La2GaN3 [C2/c]
functional: G₀W₀@r2SCAN (with r2SCAN's spin-orbit coupling added)
computed spin-orbit-corrected G0W0 minimum direct gap: 2.80 eV
computed G0W0+SOC direct–fundamental gap difference: 0.19 eV

half-Heusler ScAuSn [F-43m]
functional: AM05
E_form: -0.8 eV per atom

BeHgZn2Te4 [I-4]
functional: r2SCAN meta-GGA
E_form: -0.4 eV per atom

Ca2TiMoO6 [P21/c]
functional: r2SCAN+U shifted to the HSE06 gap
static refractive index n(0): 2.44
optical permittivity ε_opt: 5.98
index of refraction n for 589 nm light: 2.53
long-wavelength birefringence: 0.099
birefringence at 589 nm: 0.424
direct absorption onset at α = 1 μm⁻¹: 1.59 eV

Ta2WCN2 [P3m1]
functional: Meep, on r2SCAN
wire-grid polarisation extinction ratio for 365 nm light: 40.2 dB
wire-grid transmittance T at λ = 365 nm: 59 %

GaAl2N3 [Cm]
functional: r2SCAN meta-GGA
E_form of the lowest-energy stoichiometric antisite pair: -0.05 eV

K2EuWO4(PO4) [Ibca]
functional: r2SCAN meta-GGA
per-atom electron population of the occupied W(5d) states: 3.2
occupied W 5d band centre relative to the VBM: -3.75 eV
per-atom electron population of the occupied P(3p) states: 1.0
occupied P 3p band centre relative to the VBM: -4.88 eV
per-atom electron population of the occupied O(2p) states: 4.9
occupied O 2p band centre relative to the VBM: -2.35 eV

TaInO2 [R-3m]
functional: r2SCAN meta-GGA
lowest zone-center optical phonon frequency (negative if imaginary): 38.51 cm^-1

In2Ga3N5 [Imm2]
functional: DFT (PBEsol)
average volume per atom: 13 A^3/atom

Mg2Ru12P7 [P-6]
functional: r2SCAN meta-GGA
real part of the relative permittivity at 633 nm: 9.8
imaginary permittivity ε″ at 633 nm: 24

YCo2NiB [P4/mmm]
functional: r2SCAN meta-GGA
electric field gradient Vzz at Ni: -1.94 ×10²¹ V/m²
electric field gradient asymmetry η at the nickel nucleus: 0.20
abs(CQ) for Ni: 7.61 MHz
highest ν_NQR(Ni): 3.83 MHz
electric field gradient Vzz at B: -0.12 ×10²¹ V/m²
electric field gradient asymmetry η at the boron nucleus: 0.95

LaMg6In2 [P4/mmm]
functional: r2SCAN meta-GGA
per-atom electron population of the occupied In(5p) states: 3.0
barycentre of the filled part of the In 5p band referenced to the Fermi energy: -2.08 eV

TiCu2 [Cmcm]
functional: r2SCAN meta-GGA
bulk modulus: 151 GPa

CaMg2SbAs [P3m1]
functional: r2SCAN + spin-orbit coupling
remark: The undoped crystal's own electrons and holes change the coefficient by 10 μV/K or more up to 10¹⁸ per cm³ at 900 K, and the second set's often at heavier doping and lower temperature too. Those values hang on the gap, and on giving electrons and holes the same relaxation time. r2SCAN usually makes a gap too narrow. HSE06 gives these bands a gap of 1.36 eV
intrinsic thermopower at 600 K with a scattering rate proportional to the density of states: 471 uV/K
intrinsic thermopower at 900 K with a scattering rate proportional to the density of states: 221 uV/K

Co4Ga(121) [I4/m], Co4Ga termination above Co4Ga
functional: r2SCAN meta-GGA
sphere-integrated magnetic moment of the topmost cobalt atoms: 1.92 μB

RbPbNbO4 [P2_1/m]
functional: r2SCAN meta-GGA
E_hull: 81 meV/atom
E_coh per atom: 5.28 eV per atom
calculated density: 4.82 g/cm³
DFT+SOC formation energy: -2.191 eV per atom